Calculated properties

Crystal, Symmetry, Case, Functional, Remark, Result
MgCdTe2, Pmc21, electrons, HSE06 with spin–orbit coupling, -, "highest power factor over relaxation time (with a coefficient of at least 100 microvolt per K, 900 K) 8.3 ×10¹⁰ W/(m K² s)"
rhombohedral aluminum fluoride, -, electrons as charge carriers, r2SCAN with spin–orbit coupling, -, highest power factor over relaxation time (300 K) 3.1 ×10¹⁰ W/(m K² s); highest power factor over relaxation time (600 K) 8.7 ×10¹⁰ W/(m K² s); highest power factor over relaxation time (900 K) 16 ×10¹⁰ W/(m K² s)
pre-perovskite lead titanate, -, hole transport, HSE06 with spin–orbit coupling, -, highest power factor over relaxation time (300 K) 10 ×10¹⁰ W/(m K² s); highest power factor over relaxation time (600 K) 25 ×10¹⁰ W/(m K² s); highest power factor over relaxation time (900 K) 34 ×10¹⁰ W/(m K² s)
tetragonal magnesium orthostannate (Mg2SnO4), "P4122, tetragonal", hole transport, r2SCAN with spin–orbit coupling, -, highest power factor over relaxation time (300 K) 12 ×10¹⁰ W/(m K² s); highest power factor over relaxation time (600 K) 19 ×10¹⁰ W/(m K² s)
MgZn2S3, Cmc21, holes, HSE06 with spin–orbit coupling, -, highest power factor over relaxation time (300 K) 12 ×10¹⁰ W/(m K² s); highest power factor over relaxation time (600 K) 36 ×10¹⁰ W/(m K² s); highest power factor over relaxation time (900 K) 57 ×10¹⁰ W/(m K² s)
orthorhombic Rb2TeSe2, "Cmc21, orthorhombic", hole transport, HSE06 with spin–orbit coupling, -, highest power factor over relaxation time (300 K) 7.9 ×10¹⁰ W/(m K² s); highest power factor over relaxation time (600 K) 17 ×10¹⁰ W/(m K² s); highest power factor over relaxation time (900 K) 21 ×10¹⁰ W/(m K² s)
CaZrN2, R-3m, holes, r2SCAN with spin–orbit coupling, "The undoped crystal's own electrons and holes change the coefficient by 10 μV/K or more up to 10¹⁸ per cm³ at 900 K, and the second set's often at heavier doping and lower temperature too. Those values hang on the gap, and on giving electrons and holes the same relaxation time. r2SCAN usually makes a gap too narrow. HSE06 gives these bands a gap of 1.38 eV", "highest power factor over relaxation time (with a coefficient of at least 100 microvolt per K, 600 K) 18 ×10¹⁰ W/(m K² s)"
monoclinic Bi2Ca2O2Se3, "C2/m, monoclinic", hole transport, r2SCAN with spin–orbit coupling, "The undoped crystal's own electrons and holes change the coefficient by 10 μV/K or more up to 10¹⁸ per cm³ at 900 K, and the second set's often at heavier doping and lower temperature too. Those values hang on the gap, and on giving electrons and holes the same relaxation time. r2SCAN usually makes a gap too narrow. HSE06 gives these bands a gap of 0.97 eV", "highest power factor over relaxation time (with a coefficient of at least 100 microvolt per K, 300 K) 3.8 ×10¹⁰ W/(m K² s); highest power factor over relaxation time (with a coefficient of at least 100 microvolt per K, 600 K) 22 ×10¹⁰ W/(m K² s)"